Reported measurements

SiC (6H, P63mc, Z = 6, X-ray diffraction) | measured | unit-cell volume 123.9 Å³
HgS (zincblende, F-43m, 8 atoms per cell, 298 K) | measured | unit-cell volume 199.3 Å³